First-principles data

Q: What does r²SCAN give for Hg₃AgF₇ (space group C2/m, monoclinic)?
A: The average electron effective mass is 0.38 m_0.

Task: estimate the r²SCAN result for Cd₄MgSe₅ (space group R3m, rhombohedral).
Answer: average electron effective mass 0.12 m_0

Q: What does r²SCAN+rVV10 give for C₁₀H₁₇Br₂N₃ (space group P2₁, monoclinic)?
A: The average electron effective mass is 11.00 m_0.

Q: What does r²SCAN+rVV10 give for Mo₂S₃Te (space group Pm, monoclinic)?
A: The average electron effective mass is 0.68 m_0.